Calculations on orthorhombic SrNiAl2 in Cmcm, orthorhombic with r²SCAN yield a unit-cell volume (16 atoms) of 333.7 Å³ and a volume per atom of 20.85 Å³. With r²SCAN, we obtain for rhombohedral La3Cu2 in R-3, rhombohedral a conventional cell volume (hexagonal axes) of 1232 Å³ and a number of formula units Z of 9. Calculations on orthorhombic YV6W in Pmmn, orthorhombic with r²SCAN yield a unit cell volume of 1295 Å³ and a number of formula units Z of 10. With r²SCAN, we obtain for cubic PuGe3 in Pm-3m, cubic a unit cell volume of 77.16 Å³, a number of formula units Z of 1 and a volume per atom of 19.29 Å³. Calculations on monoclinic LaAs2 in Cc, monoclinic with r²SCAN yield a unit cell volume of 1227 Å³ and a number of formula units Z of 16. Calculations on In5AlAs6 in Pm with BEEF-vdW yield a cell volume of 348.3 Å³, a number of formula units Z of 1 and a volume per atom of 29.02 Å³. Calculations on rhombohedral Ag2Ni3Sn2 in R-3m, rhombohedral with HISS+SOC yield a cell volume (hexagonal axes, Z = 3) of 327.1 Å³. Calculations on hexagonal Hg3S2Te in P63mc, hexagonal with SevenNet-0 (machine-learned potential) yield a unit-cell volume of 362.8 Å³ and a number of atoms in the cell of 12. With PET-OMAD-S+D3(BJ) (machine-learned potential), we obtain for hexagonal BiTeCl in P63mc, hexagonal a volume of the conventional unit cell of 180.9 Å³ and a number of atoms in the cell of 6. With HSE, we obtain for triclinic La8MgGa7O24 in P-1, triclinic a unit cell volume of 474.4 Å³ and a number of atoms in the cell of 40. Calculations on orthorhombic RbGaGeAs4 in Pnma, orthorhombic with r2SCAN+rVV10 yield a unit-cell volume of 715.7 Å³, a number of atoms in the cell of 28 and a volume per atom of 25.56 Å³. Calculations on rhombohedral Sc2O3 in R3m, rhombohedral with CHGNet 0.3.0 (machine-learned potential) yield a volume of the conventional unit cell (hexagonal axes, Z = 3) of 188.1 Å³ and a volume per atom of 12.54 Å³. Calculations on monoclinic GeC in Pm, monoclinic with GGA-PBE yield a cell volume V of 101.0 Å³ and a number of formula units Z of 4. Calculations on VAs in Cmcm with r²SCAN yield a volume of the unit cell (8 atoms) of 131.0 Å³ and a volume per atom of 16.37 Å³. With r²SCAN, we obtain for triclinic K2Ba2W3O12 in P1, triclinic a unit-cell volume (19 atoms) of 392.3 Å³. Calculations on MnMoN2 in P63/mmc with DFT-LDA yield a cell volume (8 atoms) of 70.40 Å³ and a volume per atom of 8.800 Å³. With rev-vdW-DF2, we obtain for orthorhombic GeS in Pnma a cell volume V (Z = 4) of 167.4 Å³ and a volume per atom of 20.93 Å³. Calculations on tetragonal Pt3Cu5 in I-4m2, tetragonal with GGA-PBEsol yield a cell volume V of 205.5 Å³ and a number of atoms in the cell of 16. Calculations on monoclinic HfSnTeS3 in Pm, monoclinic with r2SCAN+D3(BJ) yield a cell volume V of 154.6 Å³ and a number of formula units Z of 1. Calculations on monoclinic CsLiCdSe2 in Cm, monoclinic with GGA-PBEsol (remark: doubtful: it relaxed to a cell whose proportions differ from the given one's by over 8%) yield a volume of the conventional unit cell (40 atoms) of 1111 Å³. Calculations on monoclinic PbZnCd2Se2Te2 in Cm, monoclinic with OFR2 yield a volume of the conventional unit cell of 482.4 Å³ and a number of atoms in the cell of 16. With r²SCAN, we obtain for Ra2YbRuO6 in Fm-3m a unit cell volume of 589.6 Å³ and a number of atoms in the cell of 40. With r2SCAN+rVV10, we obtain for MgBe3Te2Se2 in Pmn21 a volume of the conventional unit cell (16 atoms) of 350.2 Å³. With r²SCAN, we obtain for orthorhombic Pb2GaNbO6 in Cmc21, orthorhombic a conventional cell volume (80 atoms) of 1023 Å³. Calculations on tetragonal LiHF2 in I4/mcm, tetragonal with revPBE yield a cell volume (16 atoms) of 137.6 Å³. With r²SCAN, we obtain for monoclinic OsSiTe in P2/m, monoclinic a unit cell volume (6 atoms) of 115.0 Å³ and a volume per atom of 19.17 Å³. With HSE, we obtain for Al(SeO4)F in C2/c a cell volume (Z = 4) of 339.4 Å³. Calculations on trigonal Na2SO in P31m, trigonal with GGA-PBEsol yield a cell volume (12 atoms) of 207.7 Å³. With PET-OMat-S (machine-learned potential), we obtain for monoclinic SrAl2O4 a unit-cell volume (Z = 4) of 396.2 Å³. Calculations on tetragonal Cu2AuSn in P4/mmm, tetragonal with GGA-PBEsol yield a unit-cell volume (4 atoms) of 61.62 Å³ and a volume per atom of 15.40 Å³. With HSE, we obtain for hexagonal YZrCu2Ga2 in P-6m2, hexagonal a volume of the conventional unit cell (Z = 1) of 108.8 Å³ and a volume per atom of 18.13 Å³. Calculations on Co3FeO8 in Immm with r²SCAN yield a volume of the conventional unit cell of 206.2 Å³ and a number of atoms in the cell of 24.